Ce6Mg23Sn intermetallic in Fm-3m; r2SCAN; wavelength at the reflectance minimum 610 nm; reflectance at the dip minimum 59 %
CaAl3 in P63/mmc; r2SCAN; wavelength at the reflectance minimum 610 nm; reflectance at the dip minimum 64 %
Sr3IrZn in Pmmn; r2SCAN; wavelength at the reflectance minimum 470 nm; reflectance at the dip minimum 42 %
calcium nickel zinc germanide (CaNiZnGe2) in I-4m2; r2SCAN; wavelength at the reflectance minimum 640 nm; reflectance at the dip minimum 36 %